crystal	space group	theory	remark	formation enthalpy [eV/atom]
Rb3LiCr2Br9	P-3m1, no. 164	r2SCAN+U+rVV10	-	-1.49
Pt8NiAu	P4/m	hybrid DFT (HSE06)	doubtful	-0.10
La2Al3Ge	P-6m2	DFT (r2SCAN)	-	-0.65
CrMoSi4C6	P3m1	DFT (r2SCAN)	-	0.00
Ca2LaHfAs4	P2/m, no. 10	r2SCAN+rVV10	-	-1.36
Ti2NbAlC2	P3m1	MACE-MPA-0 (machine-learned potential)	-	-0.75
AgInMo2O8	P-3m1, no. 164	DFT (r2SCAN)	-	-1.80
C4H5DyN2O7S	P21/c	r2SCAN+rVV10	-	-1.21